formula & symmetry & system & theory & remark & result \\
\hline
orthorhombic dinickel silicide & - & isolated Pd impurity & r²SCAN & it replaces Ni; with a chemical potential of -0.64 eV for the replaced atom & E$_{sol}$ relative to the pure solute element -0.45 eV \\
Yb5Pb3 & P63/mcm & dilute Al solute & r²SCAN & it replaces Pb; with a chemical potential of -0.84 eV for the replaced atom & E$_{sol}$ relative to the pure solute element 0.51 eV \\
Sc$_{2}$Ru$_{5}$GaSi$_{2}$ & #127 & isolated P impurity & r²SCAN & it replaces Si; with a chemical potential of -1.9 eV for the replaced atom & E$_{sol}$ relative to the pure solute element -2.70 eV \\
Ru2B3 & P63/mmc & dilute Ta solute on Ru's site & r²SCAN & with a chemical potential of -0.76 eV for the replaced atom & E$_{sol}$ relative to the pure solute element -0.46 eV \\
triclinic Mn$_{4}$Al$_{11}$ & - & isolated Mo impurity & r²SCAN & it replaces Mn; with a chemical potential of -0.59 eV for the replaced atom & E$_{sol}$ relative to the pure solute element -0.76 eV \\
C40 VSi2 & P6422 & dilute Ir solute & r²SCAN & it replaces V; with a chemical potential of -1.39 eV for the replaced atom & E$_{sol}$ relative to the pure solute element -0.90 eV \\
Sc$_{5}$Ge$_{3}$ & #193 & isolated Si impurity & r²SCAN & it replaces Ge; with a chemical potential of -2.45 eV for the replaced atom & E$_{sol}$ relative to the pure solute element -2.16 eV \\
eta-manganese(II) nitride & #139 & isolated Ge impurity & r²SCAN & it replaces Mn; with a chemical potential of -0.29 eV for the replaced atom & E$_{sol}$ relative to the pure solute element 2.04 eV \\
Co$_{3}$Ru & #187 & isolated Mn impurity & r²SCAN & it replaces Ru; with a chemical potential of 0.0 eV for the replaced atom & E$_{sol}$ relative to the pure solute element -0.31 eV \\
AlB2-type tantalum diboride & - & dilute substitutional oxygen impurity at the boron site (OB) & r²SCAN & with a chemical potential of -0.46 eV for the replaced atom & E$_{sol}$ relative to the pure solute element 1.93 eV \\
Hf$_{5}$Ge$_{3}$ & #193 & isolated W impurity & r²SCAN & it replaces Hf; with a chemical potential of -0.51 eV for the replaced atom & E$_{sol}$ relative to the pure solute element 0.48 eV \\
ZrFe$_{4}$P$_{2}$ & #136 & isolated Pd impurity & r²SCAN & it replaces Fe; with a chemical potential of -0.03 eV for the replaced atom & E$_{sol}$ relative to the pure solute element 0.01 eV \\
SrAl$_{4}$ & #139 & isolated Ru impurity & r²SCAN & it replaces Al; with a chemical potential of -0.2 eV for the replaced atom & E$_{sol}$ relative to the pure solute element -0.94 eV \\
CsCl-type TiRe & - & isolated Cr impurity & r²SCAN & it replaces Re; with a chemical potential of -0.52 eV for the replaced atom & E$_{sol}$ relative to the pure solute element 0.14 eV \\
L12 scandium trialuminide & - & isolated Cu impurity & r²SCAN & it replaces Al; with a chemical potential of -0.33 eV for the replaced atom & E$_{sol}$ relative to the pure solute element -0.24 eV \\
Ti$_{5}$Ge$_{3}$ & #193 & isolated Ga impurity & r²SCAN & it replaces Ge; with a chemical potential of -1.94 eV for the replaced atom & E$_{sol}$ relative to the pure solute element -1.33 eV \\
Ta$_{2}$GaC MAX phase & #194 & dilute substitutional oxygen impurity at the carbon site (OC) & r²SCAN & with a chemical potential of -1.09 eV for the replaced atom & E$_{sol}$ relative to the pure solute element -1.40 eV \\
Fe3Ge & Pm-3m & dilute B solute on Ge's site & r²SCAN & with a chemical potential of -0.2 eV for the replaced atom & E$_{sol}$ relative to the pure solute element 1.16 eV \\
Zr$_{4}$Fe$_{2}$N & #227 & isolated Nb impurity & r²SCAN & it replaces Zr; with a chemical potential of 0.0 eV for the replaced atom & E$_{sol}$ relative to the pure solute element -0.38 eV \\
tungsten & #223 & isolated Te impurity & r²SCAN & it replaces W & E$_{sol}$ relative to the pure solute element 2.91 eV; solute-induced volume change 3.4 Å³ per solute atom \\
niobium phosphide & #109 & isolated Ti impurity & r²SCAN & it replaces Nb; with a chemical potential of -2.11 eV for the replaced atom & E$_{sol}$ relative to the pure solute element -2.08 eV \\
Ti3TaN4 & Pm-3m & dilute Fe solute & r²SCAN & it replaces Ta; with a chemical potential of -1.56 eV for the replaced atom & E$_{sol}$ relative to the pure solute element 0.29 eV \\
hcp hafnium & - & isolated Se impurity & r²SCAN & it replaces Hf & E$_{sol}$ relative to the pure solute element -0.35 eV; enthalpy of solution at saturation 2.45 eV; solute-induced volume change -7.4 Å³ per solute atom \\
bcc chromium & - & isolated Mo impurity & r²SCAN & it replaces Cr & E$_{sol}$ relative to the pure solute element 0.49 eV; enthalpy of solution at saturation 0.49 eV; solute-induced volume change 3.0 Å³ per solute atom; impurity magnetic moment 1.1 μ_B \\